Simulation summary

Calculations on CsRhS2 (R-3m) with PET-MAD-S 1.6 (machine-learned potential) yield a formation energy per atom of -0.91 eV atom⁻¹.
With LDA, we obtain for triclinic BrCl3Ni2 (P-1) (P-1 atomic arrangement with 50% mixed pairs) (remark: doubtful: it includes the strain energy of another functional's geometry) a formation energy per atom of -0.60 eV atom⁻¹.
With HSE06, we obtain for Mg4(CN2)N2 (Pnma) a formation energy per atom of -0.64 eV atom⁻¹.
With r2SCAN, we obtain for La2Pd4CuGa3 (P-4m2) a formation energy per atom of -0.77 eV atom⁻¹.
With WC, we obtain for monoclinic Ag2GeS3 (Cm) (remark: doubtful: it includes the strain energy of another functional's geometry) a formation energy per atom of -0.10 eV atom⁻¹. Measurements on Ag2GeS3 (Cmc21) find a formation enthalpy of -198 kJ/mol, or -0.342 eV/atom (298 K, EMF).
With r2SCAN+rVV10, we obtain for orthorhombic NbS2 (Cmcm) a formation energy per atom of -1.23 eV atom⁻¹. In the lab, NbS2 (phase not stated) shows a formation enthalpy of -356 kJ/mol (298.15 K).
Calculations on Nb3TiC2Sn2 (P3m1) with r2SCAN+SOC yield a formation energy per atom of -0.60 eV atom⁻¹.
With HSE06, we obtain for tetragonal HfNiPd (I4mm) (remark: doubtful: it includes the strain energy of another functional's geometry) a formation energy per atom of -0.66 eV atom⁻¹.
With LDA, we obtain for NbAl5 (R32) a formation energy per atom of -0.25 eV atom⁻¹.
With rev-vdW-DF2, we obtain for trigonal KSe2Y (P-3m1) a formation energy per atom of -1.81 eV atom⁻¹.
Calculations on MnP-type ZrTe (Pnma) with r2SCAN+rVV10 yield a formation energy per atom of -1.04 eV atom⁻¹.
Calculations on orthorhombic AsGa4P2Sb (Pmm2) with r2SCAN (remark: doubtful: it includes the strain energy of another functional's geometry) yield a formation energy per atom of -0.38 eV atom⁻¹.
With r2SCAN+U, we obtain for monoclinic Np2O5 (P2/c) a formation energy per atom of -3.23 eV atom⁻¹. Experimentally, it has a formation enthalpy of -2162.7 kJ/mol (single crystal, 298.15 K).
Calculations on InOF (Pmmn) with r2SCAN+rVV10 yield a formation energy per atom of -2.29 eV atom⁻¹.
With r2SCAN, we obtain for rhombohedral Li4P2Sr (R-3m) a formation energy per atom of -0.96 eV atom⁻¹.
With mBEEF, we obtain for orthorhombic CdMg3SeTe3 (Amm2) a formation energy per atom of -0.97 eV atom⁻¹.
With r2SCAN, we obtain for monoclinic Ge3LaPd (P2/m) a formation energy per atom of -0.68 eV atom⁻¹.
Calculations on cubic Cu3O3Sc (I4132) with r2SCAN yield a formation energy per atom of -1.50 eV atom⁻¹.
With r2SCAN, we obtain for monoclinic RhScY (P21/m) a formation energy per atom of -0.65 eV atom⁻¹.
Calculations on Mg2NbRh5B2 (P4/mbm) with r2SCAN yield a formation energy per atom of -0.57 eV atom⁻¹.
Calculations on Na2MgH4 (I4/mmm) with AM05 yield a formation energy per atom of -0.20 eV atom⁻¹.
Calculations on trigonal Cd3Se5TeZn3 (P3m1) with BLYP (remark: doubtful: it includes the strain energy of another functional's geometry) yield a formation energy per atom of -0.64 eV atom⁻¹.
With r2SCAN, we obtain for orthorhombic CoMo5Nb6 (Immm) a formation energy per atom of -0.10 eV atom⁻¹.
With r2SCAN, we obtain for orthorhombic Al3Pd5 (Pbam) a formation energy per atom of -0.85 eV atom⁻¹.